Calculations on Zr2Co2Zn (Immm) with r2SCAN + spin-orbit coupling yield a Zr orbital moment for magnetization along the b axis of -0.002 μ_B and a Co orbital moment for magnetization along the b axis of 0.042 μ_B.

Calculations on trigonal CsBaCrCl6 (P312, No. 149) with HSE06 hybrid DFT yield a calculated band-gap energy of 4.31 eV.

Calculations on monoclinic NiCoS4 (P2/m, No. 10) with r2SCAN+rVV10 yield an imaginary part of the interband dielectric function at 3 eV of 14 and an imaginary part of the interband dielectric function at 5 eV of 4.8.

With HSE06 + spin-orbit coupling, we obtain for mobile electrons in rhombohedral AgAsSe2 (R-3m, No. 166) an absolute Seebeck coefficient S(T = 300 K) at doping level N = 1e+18 cm⁻³ of -440 μV/K, an absolute Seebeck coefficient S(T = 300 K) at doping level N = 1e+19 cm⁻³ of -253 μV/K, an absolute Seebeck coefficient S(T = 300 K) at doping level N = 1e+20 cm⁻³ of -116 μV/K and an absolute Seebeck coefficient S(T = 300 K) at doping level N = 1e+21 cm⁻³ of -39 μV/K.

With r2SCAN meta-GGA, we obtain for orthorhombic Ca2NiPtSn4 (Amm2, No. 38) a CIELAB lightness of 77, an a* value of 1, a CIELAB b* of 1 and a C* value in CIELAB color space of 1.

Calculations on the (100) surface of monoclinic Ca4Ru2O9 (P2_1/c, No. 14) (top layer a half-occupied layer of Ca, then O and Ca, from the bulk band edges) with r2SCAN meta-GGA yield a surface ionisation energy of 2.94 eV.

Calculations on a missing Hf atom in zircon-type HfSiO4 with HSE06 hybrid DFT yield a total magnetization for charge state q = 0 of 0 μ_B and a total magnetization for charge state q = -2 of 0 μ_B.

With r2SCAN meta-GGA, we obtain for tetragonal Sc2MgAl9 (P4/mmm, No. 123) a Sc-site V_zz of -0.09 ×10²¹ V/m², a (V_xx − V_yy)/V_zz at the Sc site of 0.00, an unsigned quadrupole coupling constant (QCC) of Sc of 0.460 MHz, a highest Sc NQR frequency of 0.099 MHz, a Mg-site V_zz of 0.44 ×10²¹ V/m² and a (V_xx − V_yy)/V_zz at the Mg site of 0.00.

With phonons alone in PBEsol, at 300 K, we obtain for orthorhombic Sc12Ni5Al (Immm, No. 71) an electron mean free path at 300 K of 1.7 nm.

With r2SCAN meta-GGA, we obtain for tetragonal LaZn2Sn2 (I4/mmm, No. 139) a volume of 23.5 Å³/atom.

Calculations on trigonal Al2CrF9 (P-3m1, No. 164) with r2SCAN+U yield an elastic stiffness C11 of 223 GPa, an elastic stiffness C12 of 69.2 GPa, an elastic stiffness C13 of 102 GPa, an elastic stiffness C33 of 194 GPa, an elastic stiffness C44 of 111 GPa and an elastic stiffness C14 of -45.7 GPa.

With r2SCAN meta-GGA, we obtain for tetragonal Hf4Ir5Zn (P4/mmm, No. 123) an imaginary part of the interband dielectric function at 0.5 eV of 47, an imaginary part of the interband dielectric function at 0.75 eV of 21, an imaginary part of the interband dielectric function at 1 eV of 22, an imaginary part of the interband dielectric function at 1.25 eV of 19, an imaginary part of the interband dielectric function at 1.5 eV of 16 and an imaginary part of the interband dielectric function at 2 eV of 14.

Calculations on Ba2(NO3)(OH)3 (P-62m) with r2SCAN meta-GGA yield a rigidity modulus of 15.8 GPa, a tensile modulus of 42.7 GPa, a Poisson's ratio ν of 0.36, a ρ of 4.05 g cm⁻³, an incompressibility K of 49.2 GPa and a universal anisotropy index (5G_V/G_R + K_V/K_R − 6) of 0.92.

With HSE06 hybrid DFT, we obtain for cubic Zr4Ru7As6 (Im-3m, No. 229) a calculated band-gap energy of 0.00 eV.

Calculations on Mg3Mn2HgTe6 (P3m1) with r2SCAN meta-GGA (remark: not the ground state) yield a minimum optical phonon frequency ω_min at the Γ point (imaginary modes negative) of 18.11 cm^-1.

Calculations on the (001) surface of Pt5Se4 (P21/c) (ending in Pt over 2 Se) with r2SCAN meta-GGA yield a half the trace of the surface stress tensor (tensile positive) of 1.0 N/m.

With r2SCAN+rVV10 shifted to the HSE06 gap, we obtain for MgGa2Te3Se (P1) a calculated absorption onset relative to the band gap of 0.12 eV, an E_onset (direct absorption, α = 10/μm) of 2.80 eV, an α_dir(589 nm) of 0.00 per μm and an ideal PCE at 0.5 μm absorber thickness (direct transitions only) of 12.2 %.

Calculations on a N–Al defect pair (N_Te–Al_Zn) in zinc-blende ZnTe with HSE06 hybrid DFT yield a total magnetization for charge state q = 0 of 0 μ_B.

Calculations on tetragonal Ba2AlPbS6 (P4/mmm, No. 123) with r2SCAN meta-GGA yield a volume of 25.3 Å³/atom.

With Stillinger-Weber (force field), we obtain for Hg3SSe2 (Cmc21) a G_VRH of 20.47 GPa, a Hill-averaged Young's modulus of 54.82 GPa, a ν_VRH of 0.339, a longitudinal wave speed c_L in a polycrystal of 3.222 km/s, a polycrystalline transverse sound velocity of 1.591 km/s and a θ_D from the mean sound velocity of 177.1 K.

Calculations on the (010) surface of orthorhombic BaSiN2 (Cmce, No. 64) (top layer Ba, then 2 N, from the bulk band edges) with HSE06 hybrid DFT (remark: The ionisation energy lies outside the usual range, so it may be wrong) yield a surface ionisation energy of 2.05 eV.

Calculations on orthorhombic Ba2InTiSe5 (Cmc2_1, No. 36) with r2SCAN+rVV10 yield a MFA critical temperature T_c of 95 K and a spin wave (SW) bandwidth W_SW of 97 meV.

With r2SCAN+rVV10 with HSE06 band edges, we obtain for a missing H atom in triclinic C10H12CdN4O4 (P-1, No. 2) (Wyckoff position 2i (0.32, 0.55, 0.2)) a (+1/0) thermodynamic transition level above the valence band edge of 2.36 eV, a (+1/0) thermodynamic transition level below the conduction band edge of 2.57 eV, a (0/-1) thermodynamic transition level above the valence band edge of 2.81 eV and a (0/-1) thermodynamic transition level below the conduction band edge of 2.12 eV.

Calculations on triclinic TlCaCo2Cl8 (P-1, No. 2) with r2SCAN+U+rVV10 yield a ΔE_f of -1.33 eV atom⁻¹.

Calculations on Sc4NS3 (Cmmm) with r2SCAN meta-GGA yield a reflectivity (450 nm) of 16 %, a reflectivity (550 nm) of 31 %, a reflectivity (633 nm) of 52 % and a reflectivity (650 nm) of 55 %.

With r2SCAN meta-GGA, we obtain for La3Pd4Pt2Si6 (P4mm) a La 5d contribution to N(E_F) in states per eV per La atom of 0.72, a La 4f contribution to N(E_F) in states per eV per La atom of 0.086, a Pd 4d contribution to N(E_F) in states per eV per Pd atom of 0.31, a Pt 5d contribution to N(E_F) in states per eV per Pt atom of 0.18 and a Si 3p contribution to N(E_F) in states per eV per Si atom of 0.44.

With PET-OMAD-S (machine-learned potential), we obtain for tetragonal TaVSi2As2 (P4mm, No. 99) a ΔE_f of -0.55 eV atom⁻¹.

Calculations on rhombohedral Mn2Te2Se (R-3m, No. 166) with r2SCAN+rVV10 yield a monolayer total magnetic moment of 8 μB per formula unit, a layer thickness between outermost atomic planes of 6.41 Å, a strain ε of the layer when freed from the bulk of -0.6 %, a bulk interlayer spacing of 9.68 Å and a closest interlayer contact distance of 3.97 Å.

Calculations on KSn4(PO4)3 (R3c) with r2SCAN meta-GGA yield an elastic stiffness C11 of 35.7 GPa, an elastic stiffness C12 of 3.3 GPa, an elastic stiffness C13 of 6.9 GPa, an elastic stiffness C33 of 33.3 GPa, an elastic stiffness C44 of 15.9 GPa and an elastic stiffness C14 of -0.3 GPa.

Calculations on orthorhombic MnFe14Ir (Cmmm, No. 65) with r2SCAN meta-GGA yield a Mn 3d orbital occupancy per atom of 5.8, an occupied Mn 3d band center relative to the Fermi level of -2.13 eV, a Fe 3d orbital occupancy per atom of 6.7, an occupied Fe 3d band center relative to the Fermi level of -2.43 eV, an Ir 5d orbital occupancy per atom of 8.1 and an occupied Ir 5d band center relative to the Fermi level of -3.33 eV.

With MACE-MPA-0 (machine-learned potential), we obtain for rhombohedral KScIn2Br6 (R3, No. 146) (R3 ordering, 80% unlike pairs) a ΔE_f of -1.47 eV atom⁻¹.

With mBJ, we obtain for rhombohedral Al4NP2As (R3m, No. 160) a directional harmonic mean hole mass ⟨1/m_h*⟩⁻¹ of 0.382 m₀.